{"compound": "PtO2 (010)/GdAlO3 (001)", "method": "r2SCAN+rVV10", "work of separation [J/m²]": 3.34, "shortest distance across [Å]": 1.87, "interface dipole [eV]": 2.69}